Simulation summary

monoclinic LaO4Ta; r2SCAN meta-GGA; cohesive energy with spin-orbit coupling 7.31 eV/atom
monoclinic C6H6BClO2 [P21/c]; r2SCAN+rVV10; electrons per atom (filled shells, O 2p) 4.9; band centre from the valence band top (filled shells, O 2p) -4.53 eV; electrons per atom (filled shells, Cl 3p) 5.1; band centre from the valence band top (filled shells, Cl 3p) -2.62 eV
RhH3 [P4/nmm]; r2SCAN meta-GGA; density 6.02 g/cm³; energy above competing phases 73 meV/atom; cohesive energy 3.07 eV/atom; states at Fermi level 0.169 per eV per atom
tetragonal CuO6Ru2 [P42/mnm]; r2SCAN meta-GGA; rms displacement at 298 K (Cu, c) 0.057 Å; rms displacement at 298 K (Cu, perpendicular to c) 0.067 Å; rms displacement at 298 K (Ru, c) 0.050 Å; rms displacement at 298 K (Ru, perpendicular to c) 0.056 Å; rms displacement at 298 K (O, c) 0.071 Å; rms displacement at 298 K (O, perpendicular to c) 0.080 Å